Calculated properties

Task: estimate the PET-MAD-S 1.6+D3(BJ) (machine-learned potential) result for HfO$_2$ (Pa$\bar{3}$).
Answer: unit cell volume (12 atoms) 136.4 Å³